Crystal & Space group & Theory & Result \\
\hline
BiFe2SbO6 & Cm & SevenNet-0 (machine-learned potential) & cell volume V 284.1 Å³; number of atoms in the cell 20 \\
trigonal HfSiC$_{2}$ & P3m1, trigonal & DFT (PBEsol) & volume of the unit cell 52.15 Å³; number of atoms in the cell 4 \\
Mn5Ir & Cmmm & r2SCAN meta-GGA & unit cell volume 168.6 Å³; number of atoms in the cell 12 \\
monoclinic Ba$_{2}$Cu$_{2}$Cd$_{2}$S$_{5}$ & C2/m, monoclinic & r2SCAN meta-GGA & volume of the conventional unit cell 509.3 Å³; number of formula units Z 2 \\